DFT results

According to GGA-PBEsol, B2 RuTa has a cell volume (2 atoms) of 30.98 Å³. According to HSE, monoclinic Mg5CdSe6 (C2/m) has a unit-cell volume (Z = 2) of 499.1 Å³. At the r²SCAN level, CsCl-type KBr shows a cell volume of 62.86 Å³, a number of formula units Z of 1 and a volume per atom of 31.43 Å³. At the optB86b-vdW level, orthorhombic Li2BaIr (Cmcm) shows a volume of the conventional unit cell (16 atoms) of 359.8 Å³ and a volume per atom of 22.49 Å³. At the EAM (force field) level, hexagonal Mg2PdAl (P6_3/mmc) shows a unit cell volume of 160.5 Å³ and a number of formula units Z of 2. According to r²SCAN, orthorhombic Ta2Al2GeSi (Amm2) has a conventional cell volume of 188.5 Å³ and a number of formula units Z of 2. At the r²SCAN level, orthorhombic SrPdCoAl5 (Imm2) shows a volume of the conventional unit cell (16 atoms) of 291.0 Å³. According to GGA-PBE, monoclinic ordered AlP0.5Sb0.5 (Cm) has a unit cell volume (16 atoms) of 401.5 Å³. According to r²SCAN, rhombohedral Tl6WO12 (R-3) has a unit cell volume (hexagonal axes) of 776.9 Å³ and a number of formula units Z of 3. At the r²SCAN level, Sc2Al3SiGe (Cm) shows a unit cell volume (Z = 2) of 241.6 Å³ and a volume per atom of 17.26 Å³. According to r2SCAN+rVV10, Ca2Bi4O7I2 (Cm) has a unit cell volume (30 atoms) of 615.9 Å³. At the PET-OMat-S (machine-learned potential) level, orthorhombic Mg2PtPd3 (Cmmm) shows a unit cell volume (12 atoms) of 190.4 Å³. At the r2SCAN+D3(BJ) level, monoclinic Ga2TeSe (Pm) shows a unit cell volume of 219.4 Å³ and a number of formula units Z of 2. At the PET-OMat-S (machine-learned potential) level, body-centered cubic Li shows a volume of the conventional unit cell (2 atoms) of 40.31 Å³ and a volume per atom of 20.15 Å³. According to rVV10, monoclinic SnZnO2 (P2_1/m) has a cell volume (Z = 2) of 128.5 Å³. According to r²SCAN, SrSn2O5 (Cmcm) has a volume of the conventional unit cell (32 atoms) of 438.7 Å³ and a volume per atom of 13.71 Å³.